Calculated properties

tetragonal Ba1 Fe2 P1 Sb1 (I4mm, no. 107) by MACE-MPA-0 (machine-learned potential) => cell volume V 203.2 Å³, number of formula units Z 2
rhombohedral Fe1 K1 Lu2 Se6 (R-3, no. 148) by HISS (remark: doubtful) => volume of the unit cell (hexagonal axes, 30 atoms) 896.5 Å³, volume per atom 29.88 Å³